Simulation summary

We ran r2SCAN+SOC on electrons as charge carriers in In2TeS5 (P1) and found that its Seebeck coefficient (1e+18 cm⁻³ doping, 900 K) is -711 uV/K, its Seebeck coefficient (1e+19 cm⁻³ doping, 900 K) is -512 uV/K, its Seebeck coefficient (1e+20 cm⁻³ doping, 900 K) is -315 uV/K and its Seebeck coefficient (1e+21 cm⁻³ doping, 900 K) is -126 uV/K.
We ran HSE06+SOC on electrons in Zn2Sn2Sb3P (C2) and found that its Seebeck coefficient (1e+18 cm⁻³ doping, 900 K) is -312 uV/K, its Seebeck coefficient (1e+19 cm⁻³ doping, 900 K) is -334 uV/K, its Seebeck coefficient (1e+20 cm⁻³ doping, 900 K) is -182 uV/K and its Seebeck coefficient (1e+21 cm⁻³ doping, 900 K) is -92 uV/K.
We ran HSE06+SOC on electrons as charge carriers in liberite (Li2BeSiO4) and found that its Seebeck coefficient (1e+18 cm⁻³ doping, 900 K) is -563 uV/K, its Seebeck coefficient (1e+19 cm⁻³ doping, 900 K) is -366 uV/K and its Seebeck coefficient (1e+20 cm⁻³ doping, 900 K) is -179 uV/K.
We ran HSE06+SOC on electrons as charge carriers in BiNb3O9 (P2_1/m) and found that its Seebeck coefficient (1e+18 cm⁻³ doping, 900 K) is -746 uV/K, its Seebeck coefficient (1e+19 cm⁻³ doping, 900 K) is -548 uV/K, its Seebeck coefficient (1e+20 cm⁻³ doping, 900 K) is -351 uV/K and its Seebeck coefficient (1e+21 cm⁻³ doping, 900 K) is -159 uV/K.
When mobile holes (h⁺) in Ti2InC MAX phase is calculated with r2SCAN+SOC (remark: The undoped crystal's own electrons and holes change the coefficient by 10 μV/K or more up to 10²¹ per cm³ at 300 K, up to 10²¹ at 600 K and up to 10²¹ at 900 K, and the second set's often at heavier doping and lower temperature too. Those values hang on the overlap, and on giving electrons and holes the same relaxation time. r2SCAN can close a real gap. HSE06 gives these bands no gap), the Seebeck coefficient (1e+18 cm⁻³ doping, 900 K) is 19 uV/K, the Seebeck coefficient (1e+19 cm⁻³ doping, 900 K) is 19 uV/K, the Seebeck coefficient (1e+20 cm⁻³ doping, 900 K) is 19 uV/K and the Seebeck coefficient (1e+21 cm⁻³ doping, 900 K) is 20 uV/K.
When mobile holes (h⁺) in Cd2TeS (R3m) is calculated with r2SCAN+SOC (remark: The undoped crystal's own electrons and holes change the coefficient by 10 μV/K or more up to 10¹⁹ per cm³ at 600 K and up to 10¹⁹ at 900 K, and the second set's often at heavier doping and lower temperature too. Those values, of which some even have their sign reversed, hang on the gap, and on giving electrons and holes the same relaxation time. r2SCAN usually makes a gap too narrow. HSE06 gives these bands a gap of 0.59 eV), the Seebeck coefficient (1e+18 cm⁻³ doping, 900 K) is -59 uV/K, the Seebeck coefficient (1e+19 cm⁻³ doping, 900 K) is 125 uV/K, the Seebeck coefficient (1e+20 cm⁻³ doping, 900 K) is 182 uV/K and the Seebeck coefficient (1e+21 cm⁻³ doping, 900 K) is 69 uV/K.
When electrons as charge carriers in SrInTaO5 (C2/c) is calculated with r2SCAN+SOC, the Seebeck coefficient (1e+18 cm⁻³ doping, 900 K) is -546 uV/K, the Seebeck coefficient (1e+19 cm⁻³ doping, 900 K) is -350 uV/K and the Seebeck coefficient (1e+20 cm⁻³ doping, 900 K) is -167 uV/K.
When electrons in Tl4O3 (P21/m) is calculated with HSE06+SOC, the Seebeck coefficient (1e+18 cm⁻³ doping, 900 K) is -545 uV/K, the Seebeck coefficient (1e+19 cm⁻³ doping, 900 K) is -351 uV/K and the Seebeck coefficient (1e+20 cm⁻³ doping, 900 K) is -177 uV/K.
We ran r2SCAN+SOC on mobile holes (h⁺) in Sr2MgWO6 (I4/m) and found that its Seebeck coefficient (1e+18 cm⁻³ doping, 900 K) is 851 uV/K, its Seebeck coefficient (1e+19 cm⁻³ doping, 900 K) is 653 uV/K, its Seebeck coefficient (1e+20 cm⁻³ doping, 900 K) is 454 uV/K and its Seebeck coefficient (1e+21 cm⁻³ doping, 900 K) is 257 uV/K.
We ran HSE06+SOC on mobile holes (h⁺) in TeO3 (Pnna) and found that its Seebeck coefficient (1e+18 cm⁻³ doping, 900 K) is 802 uV/K, its Seebeck coefficient (1e+19 cm⁻³ doping, 900 K) is 603 uV/K, its Seebeck coefficient (1e+20 cm⁻³ doping, 900 K) is 406 uV/K and its Seebeck coefficient (1e+21 cm⁻³ doping, 900 K) is 213 uV/K.
When electrons as charge carriers in Ba2Cu2ZrS5 (C2/m) is calculated with r2SCAN+SOC (remark: The undoped crystal's own electrons and holes change the coefficient by 10 μV/K or more up to 10¹⁹ per cm³ at 600 K and up to 10²⁰ at 900 K, and the second set's often at heavier doping and lower temperature too. Those values hang on the gap, and on giving electrons and holes the same relaxation time. r2SCAN usually makes a gap too narrow. HSE06 gives these bands a gap of 0.95 eV), the Seebeck coefficient (1e+18 cm⁻³ doping, 900 K) is -73 uV/K, the Seebeck coefficient (1e+19 cm⁻³ doping, 900 K) is -131 uV/K, the Seebeck coefficient (1e+20 cm⁻³ doping, 900 K) is -232 uV/K and the Seebeck coefficient (1e+21 cm⁻³ doping, 900 K) is -79 uV/K.
When electrons as charge carriers in Sr3SiO5 (I4/mcm) is calculated with HSE06+SOC, the Seebeck coefficient (1e+18 cm⁻³ doping, 900 K) is -562 uV/K, the Seebeck coefficient (1e+19 cm⁻³ doping, 900 K) is -368 uV/K, the Seebeck coefficient (1e+20 cm⁻³ doping, 900 K) is -203 uV/K and the Seebeck coefficient (1e+21 cm⁻³ doping, 900 K) is -111 uV/K.